Calculated properties

At the r²SCAN level, YTiSbO₆ (P312, No. 149) shows a formation enthalpy of -2.8 eV per atom.
According to r²SCAN, Zr4NbTe4 (I4/m) has a formation enthalpy of -0.9 eV per atom.
At the r²SCAN level, CaUS3 (Pnma) shows a formation enthalpy of -2.0 eV per atom.
At the HSE level, VMnGa (I4mm, No. 107) (remark: doubtful: it includes the strain energy of another functional's geometry) shows a formation enthalpy of 0.3 eV per atom.
According to GGA-PBEsol, BaAlGaSe₄ (Ama2, No. 40) has a formation enthalpy of -1.2 eV per atom.
According to r2SCAN+U, Pu2BrF4 (R-3m) has a formation enthalpy of -3.6 eV per atom.
At the r2SCAN+rVV10 level, MgPd₅P₄ (P2₁/c, No. 14) shows a formation enthalpy of -0.5 eV per atom.
At the r²SCAN level, Na₃Nd₂TbS₆ (C2/m, No. 12) shows a formation enthalpy of -2.1 eV per atom.
Experiment gives Mg3N2 (cubic, Ia-3) a formation enthalpy of -461 kJ/mol, or -0.956 eV/atom. According to r²SCAN, Mg₃N₂ (Pn3̄m, No. 224) has a formation enthalpy of -0.5 eV per atom.
According to r²SCAN, La₃Cu (Pnma, No. 62) has a formation enthalpy of -0.1 eV per atom.
According to r²SCAN, Y2Cu3Al5 (P4mm) has a formation enthalpy of -0.5 eV per atom.
According to r²SCAN, CaSiP2 (I-42d) has a formation enthalpy of -0.8 eV per atom.
According to r²SCAN, SrOsRhP₂ (I4̄m2, No. 119) has a formation enthalpy of -1.0 eV per atom.
At the GGA-PBEsol level, CuAgHgSiTe4 (I-4) shows a formation enthalpy of -0.1 eV per atom.
According to GGA-PBEsol, Zr₃GaN (Cmcm, No. 63) has a formation enthalpy of -1.2 eV per atom.
At the TM level, LaNbS4 (I41/a) shows a formation enthalpy of -1.4 eV per atom.
At the r²SCAN level, Co₂Ni₄Pd₃ (C2/m, No. 12) shows a formation enthalpy of 0.0 eV per atom.
At the r²SCAN level, Ag₂HfTiO₅ (P1̄, No. 2) shows a formation enthalpy of -2.4 eV per atom.
According to r2SCAN+U, MgV₃O(PO₄)₃ (P2₁, No. 4) has a formation enthalpy of -2.6 eV per atom.
According to r2SCAN+U, Fe7W(PO4)12 (P1) has a formation enthalpy of -2.0 eV per atom.
At the r2SCAN+rVV10 level, Ni₂Te₃ (R3̄m, No. 166) shows a formation enthalpy of -0.2 eV per atom.
According to r²SCAN, InRhO₃ perovskite has a formation enthalpy of -1.3 eV per atom.
At the r²SCAN level, Cu₂HfGa (Fm3̄m, No. 225) shows a formation enthalpy of -0.3 eV per atom.
At the r²SCAN level, CaTaO₂N (I4/mcm, No. 140) shows a formation enthalpy of -2.6 eV per atom.